| compound | symmetry | theory | result |
|---|---|---|---|
| Ni8SiSe15 | Cm, no. 8 | r²SCAN | cell volume V (48 atoms) 878.4 Å³; volume per atom 18.30 Å³ |
| Ni2Al3 | I4/mmm, no. 139 | r²SCAN | volume of the unit cell 124.7 Å³; number of formula units Z 2 |
| CsCdInBr4 | P21/m | r²SCAN+rVV10 | cell volume (Z = 2) 497.1 Å³; volume per atom 35.51 Å³ |
| BiTa7O19 | P-6c2, no. 188 | r²SCAN | unit cell volume 673.4 Å³; number of formula units Z 2 |
| GdRh4Sn2Ge4 | I-42m, no. 121 | PBE+U | volume of the unit cell (Z = 2) 422.2 Å³ |
| Rb2SrZn2Se3S | Cm, no. 8 | PBEsol | cell volume 507.1 Å³; number of atoms in the cell 18 |
| Ga2Te2BrI | Cm, no. 8 | HSE06+D3 | unit cell volume 429.4 Å³; number of atoms in the cell 12 |
| Na3Ag2AuC6 | C2/m, no. 12 | PET-MAD-S 1.6 (machine-learned potential) | unit cell volume (24 atoms) 433.4 Å³; volume per atom 18.06 Å³ |